DFT results

Q: What does r2SCAN give for ScHf2Co3 (space group P-3m1)?
A: The hull distance is 3 meV atom⁻¹, the atomization energy per atom is 5.55 eV/atom, the electronic density of states at the Fermi level N(E_F) is 0.40 per eV per atom, the Sommerfeld constant without mass enhancement is 5.70 mJ/(mol K²), the density ρ is 10.19 g/cm^3 and the energy of formation including the spin-orbit interaction is -0.404 eV/atom.

Task: estimate the r2SCAN result for Sr2HfZrAs4 (space group P2/m).
Answer: hull distance 0.0 meV atom⁻¹, atomization energy per atom 4.74 eV/atom, electronic density of states at the Fermi level N(E_F) 0.10 per eV per atom, Sommerfeld constant without mass enhancement 1.92 mJ/(mol K²), density ρ 6.23 g/cm^3 and energy of formation including the spin-orbit interaction -1.354 eV/atom